Cu6La2Ca (#191)
functional: r²SCAN
unit cell volume: 182.5 Å³
number of atoms in the cell: 9

NiCo3Zr4Si4 (#6)
functional: r²SCAN
unit cell volume (12 atoms): 176.2 Å³

Ga3In2NAs4 (#160)
functional: DFT-LDA
cell volume V (hexagonal axes): 651.4 Å³
number of atoms in the cell: 30

Ga2CdAs2 (#65)
functional: DFT-LDA
unit cell volume: 195.0 Å³
number of atoms in the cell: 10

W2Ba3O9 (#167)
functional: r²SCAN+rVV10
cell volume V (hexagonal axes): 1226 Å³
number of atoms in the cell: 84

AgCuP (#216)
functional: HISS
conventional cell volume: 194.2 Å³
number of formula units Z: 4
volume per atom: 16.19 Å³

Al4N2PAs (#156)
functional: PET-OMat-S (machine-learned potential)
volume of the unit cell (8 atoms): 125.0 Å³

RbCsClI (#99)
functional: MACE-MPA-0 (machine-learned potential)
unit-cell volume (4 atoms): 197.9 Å³

Ga5Hf3 (#47)
functional: PET-MAD-S 1.6 (machine-learned potential)
volume of the unit cell: 140.0 Å³
number of atoms in the cell: 8
volume per atom: 17.50 Å³

SnCdRb2Cl6 (#148)
functional: r²SCAN+rVV10
unit cell volume (hexagonal axes): 890.7 Å³
number of formula units Z: 3
volume per atom: 29.69 Å³

V2CaSr2O7 (#38)
functional: r²SCAN
unit cell volume (Z = 4): 575.0 Å³

In2Ga3As4Sb (#160)
functional: r²SCAN
cell volume (hexagonal axes, 30 atoms): 788.8 Å³

Cu2SnCdS4 (#5)
functional: PBE+D3(BJ)
unit cell volume: 280.6 Å³
number of atoms in the cell: 16
volume per atom: 17.54 Å³

SnIn2MgAs4 (#1)
functional: r²SCAN
unit cell volume (16 atoms): 448.7 Å³
volume per atom: 28.05 Å³

NbLu2NaO6 (#4)
functional: HSE
cell volume V (Z = 2): 248.6 Å³

Nb2AsP (#44)
functional: PET-OMAD-S (machine-learned potential)
unit cell volume: 131.1 Å³
number of formula units Z: 2
volume per atom: 16.39 Å³

FeMnKO4 (#1)
functional: r²SCAN+U
unit cell volume: 188.7 Å³
number of atoms in the cell: 14

Al5Ag4Ni (#123)
functional: PET-OMat-S (machine-learned potential)
cell volume: 158.4 Å³
number of atoms in the cell: 10
volume per atom: 15.84 Å³

AlGa3SbAs3 (#38)
functional: MACE-MPA-0 (machine-learned potential)
unit cell volume: 402.0 Å³
number of formula units Z: 2
volume per atom: 25.13 Å³

LuHfTaO6 (Pca21)
functional: r²SCAN
unit cell volume: 423.0 Å³
number of formula units Z: 4

ZnInZr6 (#200)
functional: r²SCAN
unit-cell volume (8 atoms): 172.6 Å³

Sn4Ag2Au (#12)
functional: HSE
unit cell volume: 328.8 Å³
number of atoms in the cell: 14

Cu2FeAl2 (#139)
functional: GGA-PBEsol
volume of the conventional unit cell: 118.9 Å³
number of atoms in the cell: 10

Y4Si3GeO14 (#4)
functional: GGA-PBEsol
unit-cell volume: 541.5 Å³
number of formula units Z: 2

antifluorite Mg2Sn (Fm-3m)
functional: PET-OMAD-S (machine-learned potential)
volume of the unit cell: 305.9 Å³
number of atoms in the cell: 12
volume per atom: 25.49 Å³

NbZn2Ga (P4/mmm)
functional: PET-OMat-S (machine-learned potential)
unit cell volume (4 atoms): 61.82 Å³

SnPt4Ba2Ge3 (#115)
functional: r²SCAN
conventional cell volume: 216.7 Å³
number of atoms in the cell: 10

Nb3TaN4 (#187)
functional: PET-OMAD-S (machine-learned potential)
conventional cell volume (8 atoms): 85.32 Å³

B2 LuIr (Pm-3m)
functional: GGA-PBE
volume of the unit cell (Z = 1): 37.92 Å³

WRh5 (P-62m)
functional: GGA-PBEsol
volume of the unit cell: 82.58 Å³
number of formula units Z: 1

Li2RbF3 (#139)
functional: r²SCAN+D3(BJ)-ATM
unit cell volume: 143.3 Å³
number of atoms in the cell: 12

WAlAuO6 (#57)
functional: r²SCAN
unit-cell volume: 459.7 Å³
number of atoms in the cell: 36